When CoPt8(100) (space group I4/mmm, tetragonal) (top layer 3 Pt, then CoPt2) is calculated with r²SCAN, the Δz of surface Pt (positive away from the slab center) is -0.08 Å. We ran r2SCAN+rVV10 on MgCd3Te4(001) (space group I-42m, tetragonal) (top layer half a plane of Cd, then 2 Te) and found that its Δz of surface Cd (positive away from the slab center) is -1.51 Å. We ran r2SCAN+rVV10 on the (-122) surface of KAlH4P4O14 (space group P-1) (ending in H (out of HPO) over HO2 (out of HPO6), HPO, PO4 (out of HPO6), KAl, HPO6, PO (out of HPO) and HPO) and found that its Δz of surface H (positive away from the slab center) is -0.05 Å. We ran r²SCAN on Ba3Si4(100) (space group P4_2/mnm, tetragonal) (top layer Si, then 3 Si, Ba and 4 Ba) and found that its Δz of surface Si (positive away from the slab center) is -0.01 Å.